Computed values

Within r2SCAN, NiCuAu [Cmcm] is found to have a Drude plasma energy ħΩ_p of 5.48 eV, an rms electron group velocity at EF of 5.15 ×10⁵ m/s, a bulk resistivity × electron mean free path of 9.56 ×10⁻¹⁶ Ω m², a minimum unscreened plasma frequency of 5.43 eV, an ωp,max of 5.57 eV and a ρλ product along the best axis of 9.40 ×10⁻¹⁶ Ω m². Within r2SCAN, NaLi2SbCl6 [R3, No. 146] is found to have a heat of formation of -1.6 eV per atom. Within HSE06+BSE, LaFI2 [P63/mmc, No. 194] (remark: doubtful) is found to have a binding energy of the lowest zero-momentum exciton of 0.687 eV, an energy of the lowest optically active exciton of 3.088 eV and an index of refraction n at a wavelength of 589 nm accounting for electron-hole attraction of 2.224. Within r2SCAN, Cr3MnIr12 [P4/mmm, No. 123] is found to have a K0 of 310 GPa. Within r2SCAN+rVV10, Zr0.44Hf0.25Ti0.25Ta0.06O2.03 glass (remark: a learned potential made the glass) is found to have a phonon heat capacity Cv(500 K) in the harmonic approximation of 0.479 J/(g K) and a phonon heat capacity Cv(600 K) in the harmonic approximation of 0.495 J/(g K). Within r2SCAN+rVV10, NbP2Se6 [P1, No. 1] is found to have a Bader partial charge averaged over Nb sites of 1.65 e, a Bader partial charge averaged over P sites of 0.40 e and a Bader partial charge averaged over Se sites of -0.41 e. Na2CdZn2O4 [C2/m, No. 12] was studied in r2SCAN, where its heat of formation equals -1.5 eV per atom. Within r2SCAN, the (101) surface of Ca5AuZn2 [I4/mcm] (ending in half a plane of Ca over Ca and Zn) is found to have a shift of the outer Ca atoms toward the vacuum, relative to the slab midplane of -0.03 Å. Within r2SCAN, a neutral hydrogen interstitial in CsH2N [P1, No. 1] (cell size N_atoms = 52) is found to have a maximum host-atom displacement of 2.632 Å. Within r2SCAN+rVV10, HfMoSn2Se8 [C2/m, No. 12] (remark: not the ground state) is found to have an average volume per atom of 25 Å³ per atom. Within r2SCAN+rVV10, Ba2YUS6 [P21/c, No. 14] is found to have a CBM effective mass of 4.40 mₑ. Ag2RhF8 [C2/m, No. 12] was studied in r2SCAN, where its average volume of silver atoms by Bader partitioning equals 15.8 Å³, its average volume of rhodium atoms by Bader partitioning equals 10.2 Å³ and its average volume of fluorine atoms by Bader partitioning equals 13.7 Å³. Within HSE06 + spin-orbit coupling, electrons in CaIn2As2 [R-3m] is found to have a peak thermoelectric power factor per relaxation time at room temperature for a thermopower magnitude of 100 μV/K or more of 1.2 ×10¹⁰ W/(m K² s) and a peak thermoelectric power factor per relaxation time at 600 K for a thermopower magnitude of 100 μV/K or more of 17 ×10¹⁰ W/(m K² s). Within r2SCAN + spin-orbit coupling, MgHfNi2Bi2 [I-42d, No. 122] (remark: The undoped crystal's own electrons and holes change the coefficient by 10 μV/K or more up to 10¹⁸ per cm³ at 300 K, up to 10¹⁹ at 600 K and up to 10²⁰ at 900 K, and the second set's often at heavier doping and lower temperature too. Those values hang on the gap, and on giving electrons and holes the same relaxation time. HSE06 gives these bands a gap of 0.26 eV) is found to have a S (undoped, 300 K) of 108 μV/K, a S (undoped, 600 K) of 33 μV/K and a S (undoped, 900 K) of 22 μV/K. Within r2SCAN, LiHf2H6 [Immm] is found to have a K0 of 99 GPa. Ag3In [I4/mmm, No. 139] was studied in r2SCAN, where its intensity reflection coefficient at 450 nm equals 72 %, its intensity reflection coefficient at 550 nm equals 69 %, its intensity reflection coefficient at 633 nm equals 77 % and its intensity reflection coefficient at 650 nm equals 79 %. Ir-193 Mossbauer data on Zr2Ir2Al [Immm, No. 71] was studied in r2SCAN, where its δ(Ir) relative to metallic Ir equals 1.49 mm/s. Within r2SCAN+rVV10 and r2SCAN, CaMg5Sb4 [P-3m1] is found to have an effective LO phonon energy ħω_LO of 26 meV. SrCoAl4 [P6/mmm, No. 191] was studied in r2SCAN, where its K0 equals 60 GPa. Within r2SCAN and PBEsol, Gd2S3 [Pnma] is found to have a vibrational frequency with the highest IR intensity of 202 1/cm, an intensity of the strongest IR band of 625 km/mol, a total IR intensity of 2596 km/mol and a highest polar LO phonon frequency of 337 1/cm. LiAg2NpS4 [P2/m, No. 10] was studied in r2SCAN, where its average volume per atom equals 20 Å³ per atom. Within r2SCAN with HSE06 band edges, Nb3Pb on Ge(110) (remark: this method failed its lab check) is found to have a Schottky barrier Φn of 0.53 eV and a Schottky barrier Φp of 0.12 eV. Within r2SCAN, K2RuTe3O12 [R-3m, No. 166] is found to have an absolute value of the spin moment μS at the Ru site (SOC included) of 1.14 Bohr magnetons. CaNiZn [Pnma, No. 62] was studied in r2SCAN, where its imaginary part of the dielectric constant due to interband transitions at 0.5 eV equals 55, its imaginary part of the dielectric constant due to interband transitions at 0.75 eV equals 41, its imaginary part of the dielectric constant due to interband transitions at 1 eV equals 30, its imaginary part of the dielectric constant due to interband transitions at 1.25 eV equals 30, its imaginary part of the dielectric constant due to interband transitions at 1.5 eV equals 29 and its imaginary part of the dielectric constant due to interband transitions at 2 eV equals 18. Ta4C3N [Pm-3m, No. 221] was studied in r2SCAN, where its elastic stiffness constant C11 equals 755 GPa, its elastic stiffness constant C12 equals 139 GPa and its elastic stiffness constant C44 equals 166 GPa. A dilute Mg solute in HfTa2N [P4/nmm] was studied in r2SCAN, where its ΔH_sol(Mg) equals 0.57 eV, its dissolution energy of magnesium at saturation equals 0.57 eV and its relaxation volume of the Mg solute equals -1.2 Å³. Ba2NiIr [R3m, No. 160] was studied in r2SCAN+rVV10, where its N(EF) with SOC equals 0.45 per eV per atom. SrVN2 [P4/nmm, No. 129] (u: 3.0, double counting: following, bands: pbesol, kelvin: 600) was studied in PBEsol+DMFT at 600 K with U = 3 eV, paramagnetic, where its DMFT gap in the paramagnetic phase equals 0.0 eV, its DMFT quasiparticle mass enhancement m*/mb equals 2.56, its Sommerfeld constant per formula unit calculated within DMFT equals 20.4 mJ/(mol K²), its largest long-lived local moment along one axis in paramagnetic DMFT equals 0.74 Bohr magnetons and its largest unscreened (instantaneous) local moment along one axis within DMFT equals 1.70 Bohr magnetons. HfSeTe [P3m1] (+2% biaxial strain in the (0001) plane) was studied in r2SCAN+D3(BJ), where its minimum optical phonon frequency ω_min at the Γ point (imaginary modes negative) equals 91.20 1/cm. NbNi14Sn [P4/mmm, No. 123] was studied in r2SCAN, where its Drude plasma energy ħΩ_p equals 2.69 eV, its rms electron group velocity at EF equals 1.92 ×10⁵ m/s, its bulk resistivity × electron mean free path equals 16.2 ×10⁻¹⁶ Ω m², its minimum unscreened plasma frequency equals 2.45 eV, its ωp,max equals 2.80 eV and its ρλ product along the best axis equals 15.5 ×10⁻¹⁶ Ω m². A selenium atom occupying a tellurium lattice site in stannite Cu2ZnSiTe4 (1 out of 16) was studied in HSE06, where its computed largest spacing between adjacent energy levels near the Fermi level equals 1.099 eV and its computed E_LUMO − E_HOMO equals 1.099 eV. As measured, undoped Cu2ZnSiTe4 (tetragonal, I-42m) has a band gap of 1.47 eV. Within MS-PBEl, GaInCr2O8 [P-3m1] is found to have a computed energy band gap of 2.2 eV.